Compound; Functional; Remark; Pressure [GPa]
non-crystalline SiB2.292N0.875 (2.446 g/cm3); r²SCAN+rVV10; "a learned potential made the glass; the alloy has partly unmixed"; -2.0
non-crystalline Si0.813N0.187:H (9 at.% H, 2.413 g/cm3); r²SCAN+rVV10; a learned potential made the glass; 0.3
amorphous C61H39 at 1.629 g/cm³; r²SCAN+rVV10; a learned potential made the glass; 2.6
non-crystalline SiC3.545 (2.014 g/cm3); r²SCAN+rVV10; a learned potential made the glass; -3.6
non-crystalline Si0.761B0.239:H (12 at.% H, 2.285 g/cm3); r²SCAN+rVV10; a learned potential made the glass; 0.8
non-crystalline B-C (45 at.% C, balance B, 1.719 g/cm3); r²SCAN+rVV10; a learned potential made the glass; -4.4